r²SCAN+rVV10 gives amorphous Zn₀.₅Ge₀.₃In₀.₂Ox (remark: a learned potential made the glass; this method failed its lab check; its conductivities tend to be low) an AF thermal conductivity at 300 K of 0.671 W/(m K) and a thermal diffusivity at 300 K of 0.273 mm²/s.
DFT (r2SCAN) predicts that Ga₇P₃As₂Sb₂ (R3m) (strained +1.2% in shear between [112̄0] and [0001]) has an average nearest-neighbor distance ⟨dNN⟩ of 2.432 Å, a shortest As–neighbor distance in the first coordination shell of 2.453 Å and a longest As bond length in the first coordination shell of 2.471 Å.
hybrid DFT (HSE06) gives Rb₂AgCrSe₄ (Fddd) a calculated min. direct gap of 0.75 eV.
r²SCAN+rVV10 gives C₆H₁₂N₅NaO₅ (P1̄) an elastic modulus c44 of 3.9 GPa, an elastic modulus c55 of 19.4 GPa, an elastic modulus c66 of 5.0 GPa, an elastic modulus c14 of -7.1 GPa, an elastic modulus c15 of -2.1 GPa and an elastic modulus c16 of -0.3 GPa.
DFT (r2SCAN) predicts that YScO₂S (P3m1) has a volume per atom of 15.0 A^3/atom.
DFT (r2SCAN) predicts that a (112̄0) slab of CsCdTlCl₆ (P312) (thickness t = 6.8 Å) has a VBM depth below vacuum of 7.66 eV.
DFT-PBEsol predicts that CdGePSb (I2₁2₁2₁) has a lowest zone-center optical phonon frequency (negative if imaginary) of 41.16 cm-1.
DFT (r2SCAN) gives Sb5O7I (P21/c) a formation enthalpy of -1.30 eV/atom.
r²SCAN+U gives CaCoF₄ (I4₁/a) an average QTAIM atomic volume of Ca of 11.1 Å^3, an average QTAIM atomic volume of Co of 10.1 Å^3 and an average QTAIM atomic volume of F of 13.5 Å^3.
r²SCAN+rVV10 predicts that F-43m YPtSb(110) on P42/mnm SnO2(110), fit 3 has a work of separation of 2.08 J m-2, a shortest interatomic distance across the interface of 2.09 Å and an interfacial dipole energy of -2.00 eV.
r²SCAN+rVV10 gives Im-3m Mo(110) on P42/nmc Zn3P2(100), fit 2 a shortest interatomic distance across the interface of 2.44 Å and an interfacial dipole energy of -0.264 eV.
r²SCAN with HSE06 band edges gives interstitial gallium in chalcopyrite CuGaSe₂ (optimal growth conditions for forming the defect) a formation energy in the +2 charge state with the Fermi level at the valence band maximum of 1.80 eV, a formation energy in the +1 charge state with the Fermi level at the valence band maximum of 1.98 eV, a formation energy in the 0 charge state with the Fermi level at the valence band maximum of 3.32 eV and a formation energy in the -1 charge state with the Fermi level at the valence band maximum of 4.76 eV.
r²SCAN + SOC gives hole transport in Li₂O₂ (P6̄m2) a maximum PF/τ at 300 K of 15 ×10¹⁰ W/(m K² s), a maximum PF/τ at 600 K of 39 ×10¹⁰ W/(m K² s) and a maximum PF/τ at 900 K of 62 ×10¹⁰ W/(m K² s).
r²SCAN+rVV10 predicts that Rb₂Ag₂PuTe₄ (C2/m) has an abs(m_spin) on Pu (SOC) of 4.45 Bohr magnetons.
WC gives BaGe3O4 (P-62c) a volume per atom of 16.6 A^3/atom.
r²SCAN+rVV10 predicts that Cs3AgCd2Br8 (P-3m1) has an energy above the hull (EAH) of 53 meV/atom, an E_coh of 2.80 eV/atom and a ρ of 4.38 g/cm³.
DFT (r2SCAN) predicts that GaCr₃HfSe₈ (R3m) (remark: without LO-TO splitting) has a highest Γ-point phonon frequency of 285 cm-1.
DFT (r2SCAN) gives NiVP₂ (P6₃/mmc) an ab-plane electron-phonon resistivity at 300 K of 33.51 μΩ cm, a c-axis resistivity due to electron-phonon scattering at 300 K of 17.10 μΩ cm, a λep of 0.406 and an electronic MFP λe (T = 300 K) of 5.999 nm.
DFT (r2SCAN) gives MgSnTeO6 (P-31c) a me* in the ab plane of 0.33 m_0 and an electron effective mass along [001] of 0.40 m_0.
DFT (r2SCAN) gives YNi₂Ge (R3̄m) a volume per atom of 16.5 A^3/atom.
DFT (r2SCAN) gives interfacial Cu interstitial, TiSi(111) on Si(001) (0.56 x 10^14 cm^-2) (remark: another sort of site lies lower; a nearly equal site gives another shift; an idealized interface; this method failed its lab check) a segregation energy from bulk Si of -1.62 eV, a bulk-to-interface segregation energy ΔE_seg (TiSi bulk reference) of -2.05 eV and a change in the conduction-band Schottky barrier with dopant segregation (doped − undoped) of -0.06 eV.
r²SCAN+rVV10 gives YbPd(110) on a LaMg(110) substrate a work of separation of 1.81 J m-2, a shortest interatomic distance across the interface of 2.74 Å and a contact potential difference Φ(YbPd) − Φ(LaMg) of -0.0699 eV.
GW (G₀W₀@r²SCAN) predicts that post-perovskite Fe₂O₃ (Cmcm) has a calculated min. direct gap of 1.73 eV, a calculated band-gap energy (incl. SOC) of 1.56 eV, an energy separation between the spin-up and spin-down valence band maxima of 0.44 eV, a magnitude of the conduction-band-edge exchange splitting of 0.00 eV, a QP weight at the VBM of 0.66 and a renormalisation factor Z at the conduction-band minimum of 0.65. Experimentally, Fe2O3 (corundum, R-3c) has a smallest direct gap of 2.58 eV (photoelectrochemical spectral response). Experimentally, Fe2O3 (hematite, R-3c) has a band gap of 2.2 eV (direct).
DFT (r2SCAN) predicts that Sr₃S₂Se (P3̄m1) has an orientationally averaged effective hole mass (harmonic average) of 0.591 m_0.
DFT (r2SCAN) gives LaTi2Ga4 (I4/mmm) a volume per atom of 18.8 A^3/atom.
MACE-MPA-0 (machine-learned potential) predicts that UCo2Si2 (Fmmm) (+1% biaxial strain in the (001) plane) has a volume per atom of 14.7 A^3/atom.
r²SCAN+rVV10 predicts that Sn₂(SO₄)₃ (P1̄) has an energy above the hull (EAH) of 5 meV/atom, an E_coh of 4.48 eV/atom, a ρ of 3.88 g/cm³ and a formation energy with SOC of -1.518 eV/atom.
HSE06 + SOC gives hole transport in LaBS₃ (Pna2₁) a maximum PF/τ at 300 K of 15 ×10¹⁰ W/(m K² s), a maximum PF/τ at 600 K of 22 ×10¹⁰ W/(m K² s) and a maximum PF/τ at 900 K of 25 ×10¹⁰ W/(m K² s).
r²SCAN+rVV10 with HSE06 band edges predicts that the rhodium(100)/ML hafnium diselenide junction (remark: this method failed a lab check: a barrier's change between two contacts, against spectra) has an n-type barrier height of 0.354 eV and a p-type barrier height of 0.782 eV.
r²SCAN shifted to the HSE06 gap predicts that Ba₂B₂O₅ (Immm) has a refractive index along the a axis at 589 nm of 1.59, an index of refraction for b-polarized light (589 nm) of 1.66 and a refractive index along the c axis at 589 nm of 1.67.
DFT (r2SCAN) predicts that AuZn₃Ga (P2₁) has a CIE L* of 89, a CIE a* of 0.00, a b* value of -1 and a chroma C* of 1.
PBE0 gives a silicon-site vacancy next to hydrogen in an interstitial position in hafnon (HfSiO₄) (remark: the host may rearrange around v_Si–H_i(+1); v_Si(0) can rearrange into a lower defect; v_Si can rearrange into a lower defect) a binding energy Eb (energy cost of separating the pair) for (V_Si–Hᵢ)⁺ formed from V_Si⁰ + Hᵢ⁺ of 2.61 eV.